[r²SCAN] RuTi₂Zn in P4/mmm: elastic constant (C11) = 308 GPa, elastic constant (C12) = 102 GPa, elastic constant (C13) = 124 GPa, elastic constant (C33) = 211 GPa, elastic constant (C44) = 89.8 GPa, elastic constant (C66) = 102 GPa
[PBEsol] CIn₂S in I4̄2d (remark: without LO-TO splitting): highest zone-center phonon frequency = 616 cm-1
[r²SCAN] CaGeO₆W in P3̄1c, at 300 K: lattice thermal conductivity (a) = 6.1 W/(m K), lattice thermal conductivity (b) = 6.1 W/(m K), lattice thermal conductivity (c) = 3.0 W/(m K)
[r2SCAN with HSE06 band edges] Hf on AlGaN2(10-10) (remark: this method failed its lab check): electron barrier = 2.09 eV, hole barrier = 2.09 eV